Simulation summary

NaYSe2 (R-3m, #166) by PBE → cell volume V (hexagonal axes) 312.4 Å³, number of formula units Z 3